iridium platinum palladium silicide (IrPt₂PdSi₄) (Pm), neutral iridium-on-platinum antisite (next to 2 Pd, 2 Pt and 6 Si), 32-atom supercell, elemental reference states / r2SCAN (remark: doubtful: it includes the strain energy of another functional's geometry) / energy of formation: -0.15 eV
NiSi, (001) film, about 11 Å thick, with Pd for the outermost Ni / PBE / D(E) averaged from about 0.2 eV below to about 0.2 eV above E_F: 0.334 states/eV per atom
CsTlCO₃ (P3m1) / HSE06 / calculated electronic band gap: 2.69 eV
FeSi-type RuSi (P2₁3) / PBEsol / ν_H: 0.292 / polycrystalline longitudinal sound velocity: 6.758 km/s / S-wave velocity of the polycrystalline material: 3.660 km/s / Θ_D (elastic): 518.5 K
nickel tin telluride (Ni₃Sn₂Te₂) (R-3m) / PBEsol / C33: 116.5 GPa / C44: 48.01 GPa / ν_H: 0.306 / polycrystalline longitudinal sound velocity: 3.867 km/s / S-wave velocity of the polycrystalline material: 2.043 km/s / Θ_D (elastic): 256.5 K
fluorite-type CoSi₂ / PET-OMat-S (machine-learned potential) / softest optical mode frequency at q = 0 (negative if unstable): 318.5 cm⁻¹
sodium magnesium arsenide (NaMgAs) (P4/nmm), (001) biaxial strain, ε = -1% / PET-OMat-S (machine-learned potential) / orientation-averaged phonon thermal conductivity at 300 K: 2.311 W m⁻¹ K⁻¹ / phonon thermal conductivity perpendicular to the c-axis at 300 K: 2.748 W m⁻¹ K⁻¹ / κ_L along the c axis at 300 K: 1.437 W m⁻¹ K⁻¹ / isotopically pure lattice thermal conductivity κ_pure at 300 K, averaged over x, y and z: 2.353 W m⁻¹ K⁻¹
intermetallic Ir₃Pd (Pm-3m) / PBEsol / D(E) averaged from about 0.4 eV below to about 0.4 eV above E_F: 1.416 states/eV per atom / Hill shear modulus: 161.1 GPa / modulus of elasticity (Hill average): 417.2 GPa / maximum zone-centre phonon frequency ω_max of the modelled cell: 216.8 cm⁻¹ / mixing energy relative to Pd and Ir in the Fm-3m structure: 171.6 meV atom⁻¹ / ν_H: 0.295
cobalt zinc germanide (Co₂ZnGe) (Fm-3m) / PBE / mean atomic volume: 11.9 Å^3/atom
manganese platinum silicide (MnPt₃Si) (P4/nmm) / PBE / volumetric mass density: 14.46 g/cc / formation energy ΔE_cp relative to the most competing phases: 16 meV atom⁻¹ / cohesive energy per atom: 5.62 eV per atom / density of states at the Fermi level: 0.26 per eV per atom
cobalt aluminum telluride (CoAl₃Te) (P4/nmm) / r2SCAN+rVV10 / ΔH_f: -0.32 eV per atom
ZrPtGe (F-43m) / PBEsol (remark: without LO-TO splitting) / highest Γ-point phonon frequency: 213 cm⁻¹
potassium tin hydride (KSnH₃) (R3m) / r2SCAN+rVV10 / mean atomic volume: 21.0 Å^3/atom
potassium sodium hydride (KNa₃H₄) (Pm-3m) / rev-vdW-DF2 / mean atomic volume: 16.4 Å^3/atom
ZrCuSn (P63mc) / PBEsol / resistivity ρ at 300 K: 49.1 μΩ·cm
AlB2-type TiB2 (P6/mmm) / revPBE / D(E) averaged from about 0.2 eV below to about 0.2 eV above E_F: 0.126 states/eV per atom
Ce₃TaO₄Cl₆ (P6₃/m) / r2SCAN+rVV10 / volumetric mass density: 5.22 g/cc / formation energy ΔE_cp relative to the most competing phases: -2 meV atom⁻¹ / cohesive energy per atom: 6.00 eV per atom
BaSrTi2O6 (Cm), -1% biaxial strain in the (001) plane / rigid-ion Morse (force field) (remark: doubtful; without LO-TO splitting) / highest Γ-point phonon frequency: 700 cm⁻¹
intermetallic BaIrBe₂ (R-3m) / r2SCAN / magnetic moment: 0.00 μB per atom
hexagonal VB₂ / r2SCAN+rVV10 / magnetic moment: 0.00 μB per atom
L12 Pt3Sn (Pm-3m) / LDA / D(E) averaged from about 0.2 eV below to about 0.2 eV above E_F: 0.291 states/eV per atom / mean Fermi speed: 3.175 10⁵ m/s / intraband plasma frequency ω_p (isotropic average): 2.406 eV / direction-averaged ρλ: 30.00 10⁻¹⁶ Ω m²
Al₉Ga₂₇N₃₆ containing arsenic as an impurity / HSE06 with charge correction, and PBE+U band edges corrected to HSE06 / defect level (VBM = 0): 0.7247 eV
Zr₂GeAs (Cmcm) / PET-OMAD, quasi-harmonic to first order (on a structure that the potential relaxed and DFT didn't) / MLIP-predicted CLTE at T = 300 K, averaged over the three axes: 12.8 ppm/K / MLIP-predicted mode-averaged Gruneisen parameter at T = 300 K: 2.23 / axial thermal expansivity along a at T = 300 K using a machine-learned force field: 31.1 ppm/K / coefficient of thermal expansion in the b direction at 300 K calculated with a machine learning interatomic potential: -11.3 ppm/K / thermal expansion coefficient along the c axis at 300 K from a machine-learned potential: 18.7 ppm/K
indium gallium phosphide (InGa₃P₄) (P-4m2) / r2SCAN+D3(BJ) / directionally averaged hole effective mass (harmonic mean): 0.225 m0
alpha-MoSi2 (I4/mmm) / r2SCAN / ΔH_f: -0.47 eV per atom [expt.: formation enthalpy = -131.5 kJ/mol (tetragonal)]
WO₂I₂ (I4/mmm) / HSE06 with spin-orbit coupling / decrease in the HSE06 bandgap on including SOC: 0.00 eV
thallium tantalum sulfide (Tl₃TaS₄) (I-43m) / HSE06 / calculated electronic band gap: 3.20 eV [expt.: band gap = 2.6 eV]
Sr2NiRhO6 (R-3) / r2SCAN+U / calculated electronic band gap: 0.63 eV
cesium zirconium chloride (CsZr₂Cl₉) (P-6m2) / PBE / calculated smallest direct band-gap energy E_g,dir: 3.36 eV
KAgC2 (P4/mmm) / self-consistent phonons (a learned potential corrected by r2SCAN, on DFT's structure as the potential relaxed it when warm) / SCPH phonon free energy at 300 K using a machine-learned potential corrected to r2SCAN: 13.1 meV atom⁻¹ / mean atomic volume at 300 K by SCPH with an r²SCAN-corrected machine-learned force field: 24.44 Å^3/atom / SCPH anharmonicity score at 300 K for the structure relaxed by an r2SCAN-corrected machine-learned interatomic potential: 0.31
calcium actinium hydride (CaAc₃H₁₁) (R3m) / r2SCAN / volumetric mass density: 6.20 g/cc / formation energy ΔE_cp relative to the most competing phases: 18 meV atom⁻¹ / cohesive energy per atom: 3.21 eV per atom
mercury iron tungsten oxide (Hg₂FeWO₆) (P-1), double counting: following, kelvin: 600 / PBEsol+DMFT at 600 K / share of the density of states projected onto magnetic ions at the poorer gap edge in dynamical mean-field theory (0 if there is no gap or a wide band sets it): 5 %